Computed values

Formula, Space group, Method, Result
VZn, P4/mmm, r2SCAN, crystal density 6.71 g/cm³; E_hull (compound itself excluded from the hull) 100 meV/atom; cohesive energy of the solid 3.06 eV per atom; N(E_F) 0.44 per eV per atom
PdCuAl4, P4/mmm, r2SCAN, crystal density 4.68 g/cm³; E_hull (compound itself excluded from the hull) 16 meV/atom; cohesive energy of the solid 4.15 eV per atom; N(E_F) 0.32 per eV per atom
VRu₄Be₃, Im3̄m, r2SCAN, crystal density 8.78 g/cm³; cohesive energy of the solid 5.41 eV per atom; N(E_F) 0.68 per eV per atom
Ta₂ReOs, Fm3̄m, PBE, crystal density 18.83 g/cm³; E_hull (compound itself excluded from the hull) 0 meV/atom; cohesive energy of the solid 8.47 eV per atom; N(E_F) 0.65 per eV per atom